DFT results

Task: estimate the r2SCAN meta-GGA result for Co3Te8 (space group R-3).
Answer: mean-field critical temperature 144 K, asymptotic Curie temperature 144 K and magnon band width 345 meV